r2SCANh gives rhombohedral TiVF6 (R-3, rhombohedral) a unit-cell volume (hexagonal axes, Z = 3) of 334.8 Å³.
GGA-PBE predicts that wurtzite zinc(II) oxide has a unit-cell volume of 49.64 Å³ and a number of atoms in the cell of 4.
GGA-PBEsol predicts that orthorhombic TaNbAsP (Imm2, orthorhombic) has a unit-cell volume of 130.5 Å³, a number of formula units Z of 2 and a volume per atom of 16.32 Å³.
GGA-PBE gives triclinic Al3In2GaN6 (P1, triclinic) a unit-cell volume of 148.5 Å³, a number of formula units Z of 1 and a volume per atom of 12.38 Å³.
PBEsol+D3 predicts that rhombohedral In2GaAlSb4 (R3m, rhombohedral) has a unit-cell volume (hexagonal axes) of 759.1 Å³ and a number of atoms in the cell of 24.
r²SCAN predicts that hexagonal Mo2P3 (P-6m2, hexagonal) has a unit-cell volume of 77.90 Å³ and a number of formula units Z of 1.
r²SCAN predicts that tetragonal YRu2Zn2C (P4/mmm, tetragonal) has a unit-cell volume (6 atoms) of 89.76 Å³ and a volume per atom of 14.96 Å³.
r²SCAN gives Li4AuCuSb2 (R3m) a unit-cell volume (hexagonal axes) of 398.5 Å³ and a number of formula units Z of 3.